DFT results

| Crystal | Space group | Functional | Total magnetic moment [μB per formula unit] |
|---|---|---|---|
| FeNi | No. 129 | vdW-DF-cx | 2.98 |